When Pt(100) (Fm-3m)/SrHfO3(010) (Pnma), coincidence cell 2 is calculated with r2SCAN+rVV10 with HSE06 band edges (remark: this method failed a lab check: a barrier's change between two metals on one substrate), the n-type SBH is 3.20 eV and the p-type SBH is 2.54 eV.
We ran r2SCAN on a V3C2(10-10) slab (R-3c, rhombohedral) (terminated by a half layer of V3C2, with V3C2 beneath) and found that its workfunction is 3.68 eV.
We ran SevenNet-l3i5 (machine-learned potential) on a MnGa2O4(010) slab (C2/m, monoclinic) (film 7.5 angstroms in thickness) (remark: not the ground state) and found that its E_surf is 1.04 J m⁻².
When LaAuAl (P-6m2) is calculated with r2SCAN, the unscreened free-carrier plasma energy ħω_p is 2.88 eV, the smallest principal Drude plasma energy ħω_p is 2.69 eV, the lowest volume plasmon energy Ep is 12.10 eV, the −ε′/ε″ (633 nm) is 0.11, the opaque-surface solar absorptance α_sol is 45 % and the visible transmittance T_vis at a film thickness of 10 nm is 30 %.
When a Ba5Al5Si(0001) slab (P-6m2, hexagonal) (BaSi-terminated, with Ba beneath) is calculated with r2SCAN, the workfunction is 2.67 eV.
When a zinc-for-molybdenum substitution in MoAl5 (R-3c, rhombohedral) (1 out of 8) is calculated with r2SCAN, the cell parameter a is 4.895 Å, the unit-cell parameter c is 26.44 Å, the avg. dopant–NN distance (12 neighbors) is 2.818 Å and the ΔV_atom/V_atom is 0.567 %.
When Ba3PbFe2O9 (P-3m1, trigonal) is calculated with r2SCAN+U, the magnetic moment on the iron atom is 3.57 Bohr magnetons.
We ran PBEsol on InAl3As2Sb2 (Pm, monoclinic) (remark: doubtful) and found that its ε∞ (isotropic average) is 11.93 and its directionally averaged long-wavelength refractive index is 3.454.
When CeOs4B4 (P42/n, tetragonal) is calculated with r2SCAN, the stiffness coefficient c16 is 23.9 GPa.
When BiCdO3 (R3, rhombohedral) (T = 300 K) is calculated with r2SCAN, the lattice thermal conductivity κL is 2.9 W/(m K), the lattice thermal conductivity κ_pure of isotopically pure material is 2.9 W/(m K), the lattice thermal conductivity at a grain size of 100 nm is 2.0 W/(m K), the phononic thermal diffusivity is 1.2 mm²/s, the CV/V is 2.45 MJ/(m³ K) and the mode-heat-capacity-weighted average anharmonic linewidth as a percentage of frequency is 4.6.
When NbO2 (P21/c, monoclinic) is calculated with PBEsol+DMFT, the largest screened d-shell local moment in the paramagnetic phase is 0.000 Bohr magnetons and the instantaneous d-shell moment (maximum over sites) is 1.403 Bohr magnetons.
When a nitrogen-for-oxygen substitution in Cu2InGaO4 (P-3m1, trigonal) (Wyckoff 2d, x = 1/3, y = 2/3, z = 0.42) is calculated with r2SCAN with HSE06 band edges (remark: further charges may be stable), the (0/-) level relative to the valence band maximum is 0.62 eV and the (0/-) level's depth below the conduction band minimum is 1.24 eV.
We ran r2SCAN on Ba2PdIn7 (P-4m2, tetragonal) and found that its atomic volume is 28.7 Å³ per atom.
We ran r2SCAN+rVV10 on C9H11AlO2Se (P-1, triclinic) and found that its B/G is 2.14, its longitudinal sound velocity vL is 3.12 km s⁻¹, its transverse speed of sound is 1.68 km s⁻¹, its vm is 1.87 km s⁻¹, its Debye temperature is 253 K and its lower limit of lattice thermal conductivity is 0.75 W/(m K).
When HfNiRhZn (I-4m2, tetragonal) is calculated with r2SCAN, the stiffness coefficient c11 is 228 GPa, the stiffness coefficient c12 is 155 GPa, the stiffness coefficient c13 is 159 GPa, the stiffness coefficient c33 is 244 GPa, the stiffness coefficient c44 is 92.6 GPa and the stiffness coefficient c66 is 114 GPa.
We ran r2SCAN+rVV10 on Ag2ReCl7 (C2/c) and found that its distance between the nearest rhenium and chlorine atoms is 2.27 Å and its distance between the nearest silver and chlorine atoms is 2.44 Å.